Simulation summary

Compound  Symmetry  Functional  Result  measured
hexagonal MnNiGe  P63/mmc  DFT-r2SCAN  volumetric mass density 7.92 g/cm3; atomization energy per atom 4.21 eV per atom; density of states at the Fermi energy 0.47 per eV per atom  -
W  Im-3m  DFT-r2SCAN  volumetric mass density 19.11 g/cm3; energy above the convex hull of competing phases -3 meV per atom; density of states at the Fermi energy 0.37 per eV per atom  density 19.3 g/cm³ (bulk)
rhombohedral Li3Rh4O8  R-3m  DFT-r2SCAN  volumetric mass density 6.08 g/cm3; energy above the convex hull of competing phases 47 meV per atom; atomization energy per atom 4.57 eV per atom; density of states at the Fermi energy 0.53 per eV per atom  -
orthorhombic MgBe2H6  Ibam  DFT-r2SCAN  volumetric mass density 0.93 g/cm3; atomization energy per atom 2.72 eV per atom  -